First-principles data

CdAs2 [I4122] | r²SCAN | cell volume V: 305.5 Å³ | number of atoms in the cell: 12 | volume per atom: 25.46 Å³
Sn4SiCGe4 [P1] | PET-MAD-S 1.6 (machine-learned potential) | unit cell volume: 239.5 Å³ | number of formula units Z: 1
strontium metatantalate [No. 162] | r²SCAN | conventional cell volume: 130.4 Å³ | number of atoms in the cell: 9
Sc5GeSe5 [C2/m] | r²SCAN | volume of the unit cell: 486.2 Å³ | number of atoms in the cell: 22 | volume per atom: 22.10 Å³
Mg3Pt2Ga [No. 72] | r²SCAN | conventional cell volume: 429.4 Å³ | number of atoms in the cell: 24
AgCd8Zn7Sn16Sb32 [No. 81] | r²SCAN+rVV10 | unit cell volume (Z = 1): 2097 Å³ | volume per atom: 32.76 Å³
La2FeAlO6 [No. 123] | r²SCAN | conventional cell volume: 114.4 Å³ | number of formula units Z: 1 | volume per atom: 11.44 Å³
Fe2Co3Ni [No. 12] | SOGGA11 | volume of the conventional unit cell (12 atoms): 142.6 Å³ | volume per atom: 11.88 Å³
Co6SnGeC2 [No. 123] | GGA-PBEsol | unit cell volume: 104.8 Å³ | number of atoms in the cell: 10
Rb3ClBr2 [No. 164] | rSCAN | cell volume V (Z = 1): 237.0 Å³
Bi2Cr4O9 [No. 55] | PBE+U | volume of the conventional unit cell (30 atoms): 414.6 Å³
Li14Mg2Si3 [No. 160] | GGA-PBE | cell volume (hexagonal axes, Z = 3): 931.4 Å³
Zn2InCrS5 [No. 7] | r²SCAN+rVV10 | cell volume V: 745.6 Å³ | number of atoms in the cell: 36 | volume per atom: 20.71 Å³
Ti2MoWGe4Si4 [No. 21] | PET-MAD-S 1.6 (machine-learned potential) | unit cell volume: 344.3 Å³ | number of formula units Z: 2
Zr2CoNi2PdGe3 [Amm2] | HSE | unit-cell volume: 263.1 Å³ | number of atoms in the cell: 18 | volume per atom: 14.61 Å³
Rb2LiBi [No. 63] | r²SCAN | unit cell volume: 664.9 Å³ | number of atoms in the cell: 16